With r2SCAN+rVV10, we obtain for NbCrP3 (P2_1/m, #11) a volume of the unit cell of 1217 Å³ and a number of formula units Z of 16. Calculations on Sc2Ru3Fe3C2 (P-4m2, #115) with PBE yield a volume of the unit cell of 125.1 Å³, a number of atoms in the cell of 10 and a volume per atom of 12.51 Å³. With MS2, we obtain for Ge7Si (Cmm2) a volume of the unit cell of 721.6 Å³ and a number of formula units Z of 4. Calculations on Cu6Ga6Te5Se7 (P1, #1) with r2SCAN+rVV10 yield a volume of the unit cell (24 atoms) of 569.0 Å³. Calculations on KScTe4 (P4/nbm, #125) with PET-OMat-S (machine-learned potential) yield a volume of the unit cell (Z = 2) of 395.0 Å³ and a volume per atom of 32.91 Å³. With r2SCAN+rVV10, we obtain for silver monoiodide (AgI) (P6_3mc, #186) a volume of the unit cell (8 atoms) of 254.3 Å³. Calculations on LiBe6I13 (R-3, #148) with r2SCAN+rVV10 yield a volume of the unit cell (hexagonal axes, 60 atoms) of 1880 Å³. Calculations on CsVOBrCl3 (P1, #1) with HSE06 yield a volume of the unit cell (Z = 1) of 223.7 Å³. With r2SCAN+D3(BJ)-ATM, we obtain for ScInN2 (P3m1, #156) a volume of the unit cell of 59.28 Å³ and a number of formula units Z of 1. Calculations on LiHf2N3 (P-3m1, #164) with mBEEF yield a volume of the unit cell of 67.63 Å³ and a number of formula units Z of 1. Calculations on Si2CGe (Pmn2_1, #31) with PET-OMat-S (machine-learned potential) yield a volume of the unit cell (8 atoms) of 120.5 Å³ and a volume per atom of 15.06 Å³. With PET-OMat-S (machine-learned potential), we obtain for Ta8Si (I4/mmm, #139) a volume of the unit cell (18 atoms) of 319.2 Å³ and a volume per atom of 17.73 Å³.